Computed values

Mn22SiC6 [Fm-3m]
functional: DFT (r2SCAN)
V/N: 10.5 Å³ per atom

bcc Mo(100) deposited on hexagonal GaN(10-10)
functional: r2SCAN+rVV10
shortest film–substrate distance: 2.08 Å
interfacial dipole shift: -0.61 eV

chalcopyrite BeSiN2, Be-on-Si antisite
functional: DD-RSH-CAM
trap level E_t − E_v (2-/-): 2.65 eV
trap depth E_c − E_t (2-/-): 3.15 eV

NbSn3S7Se [R3m]
functional: hybrid DFT (HSE06)
computed VBM–CBM gap: 0.00 eV